At the r2SCAN level, a (410)-oriented surface of Pt2Ge3 (Pnma) (outermost layer Ge, subsurface Pt) shows a work function of 4.76 eV.